Task: estimate the DFT (PBE) result for Sc$_{3}$In$_{3}$B$_{2}$N$_{8}$ (P3m1).
Answer: unit cell volume 210.4 Å³ and number of formula units Z 1

Q: What does AM05 give for Ca$_{2}$SeTe (R3m)?
A: The unit cell volume (hexagonal axes) is 468.5 Å³ and the number of formula units Z is 3.

Q: What does HSE06 hybrid DFT give for SrN$_{6}$ (Fddd)?
A: The unit cell volume (56 atoms) is 852.7 Å³ and the volume per atom is 15.23 Å³.

Task: estimate the BEEF-vdW result for CaScPt2 (Amm2).
Answer: unit cell volume 169.2 Å³ and number of atoms in the cell 8